Simulation summary

r2SCANh predicts that chalcopyrite copper aluminum disulfide has a computed minimum direct energy gap of 3.01 eV, a volumetric mass density of 3.49 g/cm^3 and an energy relative to the most stable decomposition products of -92 meV per atom. Experiment gives it a band gap of 3.5 eV (chalcopyrite, direct) and a density of 3.47 g/cm³ (chalcopyrite). HSE06 gives PdTiTeO6 in P-31c, trigonal a computed minimum direct energy gap of 3.15 eV. HSE06 predicts that Mg2Mn3VS8 in C2/m, monoclinic has a computed minimum direct energy gap of 0.96 eV. r2SCAN+rVV10 gives Cs2SrCeSe4 in P2/m, monoclinic a computed minimum direct energy gap of 0.88 eV.